First-principles data

- hexagonal Ti3AgS3 (P6_3/mmc, #194): PET-MAD-S 1.6 (machine-learned potential) conventional cell volume 275.1 Å³, number of formula units Z 2
- tetragonal Ti8NbGa2SbH3 (P4/mmm, #123): r²SCAN cell volume V 204.6 Å³, number of atoms in the cell 15
- rhombohedral BaHfSbBi (R3m, #160): GGA-PBE volume of the unit cell (hexagonal axes, 12 atoms) 402.7 Å³
- MnAlSi (Fdd2): r²SCAN unit cell volume 296.6 Å³, number of formula units Z 8